{"formula": "AgCdGaSiP2S2", "sg": "P-421m", "xc": "r²SCAN with the gap of HSE06, with independent particles", "thin-film extinction coefficient (k) at λ = 633 nm": 0.00, "633 nm refractive index (RI) of the film": 2.85}
{"formula": "(BF3)(CF4)2(ClO2F)", "sg": "P1", "case": "gap: G0W0", "xc": "the Bethe-Salpeter equation (on r²SCAN's bands, from G0W0's gap)", "computed energy of the lowest optically active exciton (with E_g from G0W0) [eV]": 7.46}
{"formula": "alpha-europium(II) metaborate", "xc": "r²SCAN shifted to the HSE06 gap", "refractive index in the long-wavelength limit": 1.72, "optical dielectric constant": 2.97, "n(589 nm)": 1.77, "birefringence in the long-wavelength limit": 0.046, "optical anisotropy Δn (589 nm)": 0.028, "optical absorption edge at 1 μm⁻¹ (direct transitions only) [eV]": 3.55}
{"formula": "ζ-V2O5", "sg": "C2/m", "xc": "r²SCAN", "electron effective mass along [010] [m0]": 0.76, "a-axis electron effective mass [m0]": 7.1}
{"formula": "TlSrMnBr5", "sg": "C2/c", "xc": "r²SCAN+U+rVV10", "minimum Mn–Br interatomic distance [angstrom]": 2.51, "minimum Sr–Br interatomic distance [angstrom]": 2.92, "minimum Tl–Br interatomic distance [angstrom]": 3.17}
{"formula": "TlCrTeO6", "sg": "P-31c", "xc": "r²SCAN", "principal EFG component V_zz at the Te site [×10²¹ V/m²]": 4.04, "tellurium electric field gradient (EFG) asymmetry parameter": 0.01, "principal EFG component V_zz at the O site [×10²¹ V/m²]": -10.8, "oxygen electric field gradient (EFG) asymmetry parameter": 0.91, "magnitude of C_Q(O) [MHz]": 6.67, "max. NQR freq. (O) [MHz]": 1.79}
{"formula": "AuCu2Zn", "sg": "I-4m2", "xc": "HSE06", "ΔH_f [eV atom⁻¹]": -0.16}
{"formula": "Cs3RbOs2O8", "sg": "P-3m1", "xc": "r²SCAN", "computed bandgap energy [eV]": 1.33}
{"formula": "Ca0.75La0.25Ni2Ge2", "sg": "I4/mmm", "case": "random alloy", "xc": "r²SCAN", "energy of mixing [meV/atom]": 1.6, "alloy interaction parameter [eV per shared site]": 0.043, "density ρ [g cm⁻³]": 6.53, "relative excess volume V^E/V_Vegard [%]": 0.3}
{"formula": "TiPdSi", "sg": "Pnma", "case": "neutral missing silicon atom, silicon chemical potential at its upper limit", "xc": "r²SCAN", "formation energy before relaxation [eV]": 3.51, "net magnetic moment change Δμ [μB]": 0.0}
{"formula": "Ga2Si2O7", "sg": "P21/c", "xc": "HSE06 with spin-orbit coupling where it matters, at 300 K", "HSE06 electron DOS mass [m0]": 0.40}
{"formula": "In2Al3As4P", "sg": "I-4m2", "xc": "PET-MAD-S 1.6 (machine-learned potential)", "lowest zone-centre optic mode frequency (negative when imaginary) [1/cm]": 50.21}